DFT results

Ni2PdS4 in Cmmm by optB88-vdW → cell volume 223.9 Å³, number of atoms in the cell 14
Fe9NdSi4 in I4/mcm, no. 140 by DFT (PBE) → cell volume (Z = 4) 703.9 Å³
VTa2C3 in I4/mmm, no. 139 by PET-OMat-S (machine-learned potential) → cell volume (Z = 2) 127.7 Å³, volume per atom 10.64 Å³
strontium oxide (SrO) in P63/mmc, no. 194 by HSE06 hybrid DFT → cell volume 67.48 Å³, number of formula units Z 2
Ga3Ru in P42/mnm, no. 136 by B3LYP → cell volume 293.9 Å³, number of formula units Z 4
Tl4SrBaO4 in P2/m, no. 10 by rVV10 → cell volume 222.5 Å³, number of formula units Z 1
HgK2O2 in I4/mmm, no. 139 by r²SCAN+rVV10 → cell volume (Z = 2) 206.5 Å³
PdP2 in Cmce by rev-vdW-DF2 → cell volume 198.1 Å³, number of atoms in the cell 12
C12H13ClO4 in P-1, no. 2 by r²SCAN+rVV10 → cell volume 564.0 Å³, number of formula units Z 2
chalcopyrite FeAgSe2 by DFT-LDA → cell volume 344.0 Å³, number of atoms in the cell 16
cubic gallium phosphide by DFT (PBE) → cell volume (Z = 4) 166.9 Å³
CSi5 in R32 by r2SCAN meta-GGA → cell volume (hexagonal axes, 36 atoms) 586.1 Å³
Pb3SSe2 in P21/m, no. 11 by HSE06 hybrid DFT → cell volume 340.7 Å³, number of atoms in the cell 12
In4Au8Zr5Hf3 in Amm2, no. 38 by SOGGA11 → cell volume 819.0 Å³, number of formula units Z 2
HgMgTe2 in R3m, no. 160 by r2SCAN meta-GGA → cell volume (hexagonal axes) 415.3 Å³, number of formula units Z 3, volume per atom 34.61 Å³
silica (SiO2) in C2/c, no. 15 by DFT (PBE) → cell volume 494.6 Å³, number of atoms in the cell 36